Calculated properties

Formula, Symmetry, System, experiment, Theory, Remark, Result
hexagonal ordered Zr1.5Ti1.5Pb, P-6m2, -, -, PBEsol+DMFT, -, electronic specific-heat coefficient γ 13.372 mJ/(mol K²)
orthorhombic NbWTi2Si4, Pmm2, -, -, PBEsol+DMFT, -, electronic specific-heat coefficient γ 11.696 mJ/(mol K²)
cubic PtAg7, Fm-3m, -, -, r²SCAN, -, hull distance 0.0 meV atom⁻¹; cohesive energy of the solid 3.25 eV per atom; density of states at the Fermi level 0.21 per eV per atom; bare electronic specific heat coefficient γ 4.00 mJ/(mol K²); crystal density 11.67 g/cm^3; ΔHf (incl. SOC) -0.019 eV per atom
CuAuAl2O4, P-6m2, -, -, r²SCAN, -, vib. entropy (50 K) 10.4 J/(mol K); vib. entropy (100 K) 35.2 J/(mol K); vib. entropy (200 K) 88.8 J/(mol K); vib. entropy (298 K) 139.2 J/(mol K); vib. entropy (600 K) 255.2 J/(mol K); vib. entropy (1000 K) 351.2 J/(mol K)
NiPt5, Cmmm, -, -, r²SCAN, -, vib. entropy (50 K) 30.6 J/(mol K); vib. entropy (100 K) 91.2 J/(mol K); vib. entropy (200 K) 180.0 J/(mol K); vib. entropy (298 K) 236.4 J/(mol K); vib. entropy (600 K) 339.0 J/(mol K); vib. entropy (1000 K) 415.2 J/(mol K)
orthorhombic Ca3Rh8B6, Fmmm, -, -, r²SCAN, -, hull distance 0.0 meV atom⁻¹; cohesive energy of the solid 5.81 eV per atom; density of states at the Fermi level 0.27 per eV per atom; bare electronic specific heat coefficient γ 10.7 mJ/(mol K²); crystal density 7.36 g/cm^3
BaBiO3, C2/m, -, BaBiO3 (orthorhombic): density 7.88 g/cm³, r²SCAN, -, hull distance 45 meV atom⁻¹; cohesive energy of the solid 4.52 eV per atom; density of states at the Fermi level 0.14 per eV per atom; bare electronic specific heat coefficient γ 1.70 mJ/(mol K²); crystal density 7.72 g/cm^3; ΔHf (incl. SOC) -1.862 eV per atom
triclinic Ta8Nb3W2, P-1, -, -, r²SCAN, -, hull distance 5 meV atom⁻¹; cohesive energy of the solid 7.64 eV per atom; density of states at the Fermi level 1.04 per eV per atom; bare electronic specific heat coefficient γ 31.9 mJ/(mol K²); crystal density 15.15 g/cm^3; ΔHf (incl. SOC) -0.036 eV per atom
tetragonal Sc4HfTaCo6, I4/mmm, -, -, PBEsol+DMFT, -, electronic specific-heat coefficient γ 49.63 mJ/(mol K²)
tetragonal SrNi4Si2, I4/mcm, -, -, r²SCAN, -, hull distance 103 meV atom⁻¹; cohesive energy of the solid 4.67 eV per atom; density of states at the Fermi level 0.55 per eV per atom; bare electronic specific heat coefficient γ 9.10 mJ/(mol K²); crystal density 6.43 g/cm^3
orthorhombic La3MnS6, Cmc2_1, -, -, r2SCAN+rVV10, -, constant-volume heat capacity at 50 K 74 J/(mol K); constant-volume heat capacity at 100 K 154 J/(mol K); constant-volume heat capacity at 200 K 215 J/(mol K); constant-volume heat capacity at 298 K 233 J/(mol K); constant-volume heat capacity at 600 K 245 J/(mol K); constant-volume heat capacity at 1000 K 248 J/(mol K)
orthorhombic ZrFeZn, Imma, -, -, r²SCAN, -, hull distance 106 meV atom⁻¹; cohesive energy of the solid 4.12 eV per atom; density of states at the Fermi level 0.70 per eV per atom; bare electronic specific heat coefficient γ 4.92 mJ/(mol K²); crystal density 7.43 g/cm^3
amorphous 75.4SiO2·9.3Al2O3·15.3CaO, -, -, -, r2SCAN+rVV10, a learned potential made the glass, S_vib at room temperature 1.82 k_B per atom; energy of zero-point motion 97.6 meV atom⁻¹
tetragonal NbRh2Zn, I4/mmm, -, -, PBEsol+DMFT, -, electronic specific-heat coefficient γ 3.692 mJ/(mol K²)
WPd4, R-3m, -, -, r²SCAN, -, hull distance 102 meV atom⁻¹; cohesive energy of the solid 4.87 eV per atom; density of states at the Fermi level 1.08 per eV per atom; bare electronic specific heat coefficient γ 12.75 mJ/(mol K²); crystal density 13.45 g/cm^3; ΔHf (incl. SOC) 0.008 eV per atom
orthorhombic TaFeP2, Pnma, -, -, r²SCAN, -, hull distance 93 meV atom⁻¹; cohesive energy of the solid 5.49 eV per atom; density of states at the Fermi level 0.41 per eV per atom; bare electronic specific heat coefficient γ 3.84 mJ/(mol K²); crystal density 8.95 g/cm^3; ΔHf (incl. SOC) -0.642 eV per atom
Ba3AgIn3, C2/m, -, -, r²SCAN, -, hull distance 66 meV atom⁻¹; cohesive energy of the solid 2.78 eV per atom; density of states at the Fermi level 0.98 per eV per atom; bare electronic specific heat coefficient γ 16.10 mJ/(mol K²); crystal density 5.60 g/cm^3
orthorhombic CaPdP2O7, Imma, -, -, r²SCAN, -, vib. entropy (50 K) 13 J/(mol K); vib. entropy (100 K) 47 J/(mol K); vib. entropy (200 K) 121 J/(mol K); vib. entropy (298 K) 185 J/(mol K); vib. entropy (600 K) 332 J/(mol K); vib. entropy (1000 K) 460 J/(mol K)
Sc2NbZn, P4/mmm, "(110) surface, 4.3 Å film", -, PBEsol+DMFT, -, electronic specific-heat coefficient γ 11.048 mJ/(mol K²)
monoclinic Ca2Ni3O8, C2/m, -, -, "r2SCAN, quasi-harmonic to first order, at constant pressure, with the electrons' part, if any", -, r2SCAN isobaric heat capacity at room temperature 234 J/(mol K)
La4CuAl, P21/m, -, -, r²SCAN, -, hull distance 41 meV atom⁻¹; cohesive energy of the solid 4.05 eV per atom; density of states at the Fermi level 0.95 per eV per atom; bare electronic specific heat coefficient γ 13.38 mJ/(mol K²); crystal density 6.09 g/cm^3
CoS2, C2/m, -, "CoS2 (Pa-3): Sommerfeld coefficient 25.8 mJ/(mol K²) (single crystal); CoS2 (cattierite, Pa-3): density 4.8213 g/cm³ (X-ray density)", r²SCAN, -, hull distance 50 meV atom⁻¹; cohesive energy of the solid 3.96 eV per atom; density of states at the Fermi level 0.20 per eV per atom; bare electronic specific heat coefficient γ 1.41 mJ/(mol K²); crystal density 4.77 g/cm^3
orthorhombic TiNi2SiGe, Fmm2, -, -, PBEsol+DMFT, -, electronic specific-heat coefficient γ 9.800 mJ/(mol K²)
rhombohedral Ti3Ru4Ga, R-3m, -, -, r²SCAN, -, hull distance 0.0 meV atom⁻¹; cohesive energy of the solid 6.04 eV per atom; density of states at the Fermi level 0.56 per eV per atom; bare electronic specific heat coefficient γ 10.56 mJ/(mol K²); crystal density 9.07 g/cm^3